DFT results

## SrAs₂Se₄ in No. 1
MACE-MPA-0 (machine-learned potential) results
isotropic shear modulus μ (Hill approximation): 6.54 GPa
isotropic Young's modulus in the Voigt–Reuss–Hill (VRH) scheme: 17.33 GPa
highest Γ-point phonon frequency of the simulation cell: 262.6 cm^-1
Poisson's ratio (Voigt–Reuss–Hill average): 0.324
vL (polycrystal): 2.395 km s⁻¹
vt (polycrystal): 1.222 km s⁻¹